We ran r²SCAN+rVV10 on orthorhombic Rb2Hg2Bi [Immm, No. 71] and found that its wavelength (dip in reflectance) is 450 nm and its reflectance (dip in reflectance) is 40 %.